VS in C2/m was studied in r2SCAN+rVV10, where its net spin moment equals 0.00 μ_B/atom.
Within r2SCAN+rVV10 shifted to the HSE06 gap, RbNpS2 in R-3m is found to have a theoretical absorption edge offset above Eg of 0.36 eV, a direct-transition absorption onset at α = 10 × 10⁴ cm⁻¹ of 1.70 eV and a photovoltaic efficiency limit of a 0.5 μm film from direct optical transitions of 22.3 %.
Na4WSe4S in Pna21 was studied in r²SCAN, where its cell volume per atom equals 27.4 Å³ per atom.
Be-site Al in tetragonal Be2Na4K2O5 in P42/mnm (optimal growth conditions for forming the defect) was studied in r2SCAN with HSE06 band edges, where its defect formation energy at the valence band maximum (q = +1) equals -0.90 eV, its defect formation energy at the valence band maximum (q = 0) equals 2.12 eV and its defect formation energy at the valence band maximum (q = -1) equals 6.39 eV.
Within r²SCAN, cubic InPtBa2O6 in Fm-3m is found to have a logarithmic volume derivative of the magnetic moment of 0.11 and a modulus of hydrostatic compression of 153 GPa.
tetragonal Cr2Mo3 in P4/mmm was studied in SevenNet-l3i5 (machine-learned potential), where its formation enthalpy equals 0.02 eV/atom.
Within r²SCAN, monoclinic Au2ZrSc in Pm is found to have a cell volume per atom of 20.2 Å³ per atom.
tetragonal FeMn2 in I4/mmm was studied in r²SCAN, where its number of 3d electrons per manganese atom in filled states equals 5.7, its centroid of the occupied Mn 3d PDOS (EF = 0) equals -2.57 eV, its number of 3d electrons per iron atom in filled states equals 6.7 and its centroid of the occupied Fe 3d PDOS (EF = 0) equals -2.55 eV.
orthorhombic Ga5Hf in Cmmm was studied in GGA-PBEsol (remark: without LO-TO splitting), where its highest-frequency Γ mode without LO–TO splitting equals 212 cm^-1.
Within r2SCANh, of the electrons alone, at long wavelengths, tetragonal Zr2SrRaO6 in P4/mmm is found to have a birefringence Δn of 0.001 and an optical refractive index of 2.048.
Within r2SCAN with HSE06 band edges, Ga-site Fe in zinc-blende GaAs in F-43m is found to have a no-phonon line energy for electron trapping by the defect in charge state 0 of 0.70 eV, a dFC (electron capture, initial charge state 0) of 0.12 eV, an average phonon energy for electron capture in charge state 0 of 26 meV, a HR factor S, lower limit (e⁻ capture, charge state 0) of 4.7, a classical NMP barrier (e⁻ capture, initial charge state 0) of 0.67 eV and an emission peak energy for radiative electron capture in charge state 0 of 0.57 eV.
Within r²SCAN, orthorhombic NiCaGeSi in Cmcm is found to have an interband imaginary permittivity ε″ at 3 eV of 11 and an interband imaginary permittivity ε″ at 5 eV of 7.9.
Within r²SCAN, inverse perovskite AlSc3C is found to have a Sc 3d partial density of states at the Fermi level per eV per Sc atom of 0.14, an Al 3p partial density of states at the Fermi level per eV per Al atom of 0.041 and a C 2p partial density of states at the Fermi level per eV per C atom of 0.003.
trigonal Zn3Hg3Se5Te in P3m1 was studied in SevenNet-0 (machine-learned potential), where its formation enthalpy equals -0.41 eV/atom.
Within r2SCAN+rVV10 shifted to the HSE06 gap, SrLaAgTeS2 in Cmcm is found to have a zero-frequency electronic refractive index of 2.48, an electronic contribution to the dielectric constant of 6.16, a real part of the complex refractive index at 589 nm of 2.69, a long-wavelength Δn of 0.042, a birefringence at a wavelength of 589 nm of 0.061 and a direct-transition absorption onset at α = 1 × 10⁴ cm⁻¹ of 2.86 eV.
Within r²SCAN, the (105) surface of CaNi2Ge2 in I4/mmm (no spin) is found to have a surface energy γ of 1.16 J/m^2.
Within r²SCAN, the monoclinic CuRbCl3 (001) surface in C2/c (Cl-terminated, with Rb beneath, from the bulk band edges) is found to have a surface electron affinity (EA) of 5.04 eV.
Positive charge carriers (holes) in rhombohedral SmCsS2 in R-3m was studied in r2SCAN + spin-orbit coupling, where its highest power factor normalised by the relaxation time at 300 K with a Seebeck coefficient of magnitude no less than 100 microvolts per K equals 7.9 ×10¹⁰ W/(m K² s).
orthorhombic Sn2Ba5 in Ibam was studied in r²SCAN, where its density of states at the Fermi energy equals 0.17 per eV per atom.
The O vacancy in orthorhombic Ti4BaO9 in Pmmn (site multiplicity 4, Wyckoff letter e, coordinates 0.25 0.6 0.94) was studied in r2SCAN with HSE06 band edges (remark: further charges may be stable), where its charge-state transition level (2+/+) referenced to the VBM equals 3.64 eV and its charge-state transition level (2+/+) under the CBM equals 0.79 eV.
Ti2Te in Cmcm was studied in r²SCAN, where its Ti 3d partial density of states at the Fermi level per eV per Ti atom equals 0.78, its Te 5s partial density of states at the Fermi level per eV per Te atom equals 0.012 and its Te 5p partial density of states at the Fermi level per eV per Te atom equals 0.053.
orthorhombic Pb5Sr3Li6 in Immm was studied in r²SCAN, where its colour parameter L* equals 74, its CIELAB a* (+ red, − green) equals -1, its color parameter b* equals -2 and its colour coordinate C* (CIELAB) equals 2.
orthorhombic Y5AsSe4 in Immm was studied in r²SCAN, where its cell volume per atom equals 24.0 Å³ per atom.
Within GGA-PBEsol, orthorhombic AlNiZr2 in Pmm2 is found to have an electronic DOS in a window of about ±0.2 eV centered on the Fermi energy of 1.016 states/eV per atom, an avg. Fermi velocity vF of 1.951 10⁵ m/s, an arithmetic mean of the Voigt and Reuss shear moduli of 27.22 GPa, an aggregate Young's modulus Y (VRH) of 75.42 GPa, a ν (Hill average) of 0.385 and a longitudinal sound velocity vl (polycrystalline) of 4.792 km s⁻¹.
Within MEAM (force field), cubic Pd12Mo in Im-3 (remark: without LO-TO splitting) is found to have a highest-frequency Γ mode without LO–TO splitting of 271 cm^-1.
Within r²SCAN, Ta4Ir5 in I4/mmm (remark: doubtful: the cell's symmetry or starting geometry may have kept it from a lower structure) is found to have an electronic DOS in a window of about ±0.4 eV centered on the Fermi energy of 0.613 states/eV per atom.
sulvanite-type TaCu3Se4 in P-43m (carriers: holes) was studied in a thermal average over PBEsol's bands (fitted to HSE06's, with spin-orbit coupling), where its hole conductivity effective mass (HSE06 bands) equals 0.792 mₑ.
Within r²SCAN, cubic BiAu2Pd in F-43m is found to have a plasma energy ħω_p of 6.01 eV, an rms band velocity at the Fermi level of 10.3 ×10⁵ m/s and a ρ0 × λ of 14.8 ×10⁻¹⁶ Ω m².
double perovskite MgLa2GeO6 (temperature: 600 K) was studied in r²SCAN, where its phononic part of the thermal conductivity equals 1.8 W/(m K), its lattice thermal conductivity without isotope scattering equals 1.8 W/(m K), its polycrystalline lattice thermal conductivity (100 nm grain size) equals 1.7 W/(m K), its lattice heat diffusivity equals 0.54 mm²/s, its ρc_v equals 3.30 MJ/(m³ K) and its anharmonic phonon linewidth as a percentage of phonon frequency (weighted by heat capacity) equals 6.7.
Within r²SCAN, cubic Rh7Sc4Ge6 in Im-3m is found to have an electric field gradient Vzz at Sc of 6.02 ×10²¹ V/m², an EFG asymmetry parameter η at the Sc site of 0.00, an absolute value of eQV_zz/h at the scandium nucleus of 32.0 MHz, a highest Sc NQR frequency of 6.86 MHz, an electric field gradient Vzz at Ge of 0.76 ×10²¹ V/m² and an EFG asymmetry parameter η at the Ge site of 0.00.
Within HSE06 + spin-orbit coupling, positive charge carriers (holes) in monoclinic MgSiAsP in Cc is found to have a Seebeck coefficient α for a doping density of 1e+18/cm³ at 300 K of 393 uV/K, a Seebeck coefficient α for a doping density of 1e+19/cm³ at 300 K of 214 uV/K, a Seebeck coefficient α for a doping density of 1e+20/cm³ at 300 K of 125 uV/K and a Seebeck coefficient α for a doping density of 1e+21/cm³ at 300 K of 86 uV/K.
monoclinic Zn3Ni2La4 in P2/m was studied in r²SCAN, where its La 5d partial density of states at the Fermi level per eV per La atom equals 0.96, its La 4f partial density of states at the Fermi level per eV per La atom equals 0.12, its Ni 3d partial density of states at the Fermi level per eV per Ni atom equals 0.29 and its Zn 3d partial density of states at the Fermi level per eV per Zn atom equals 0.010.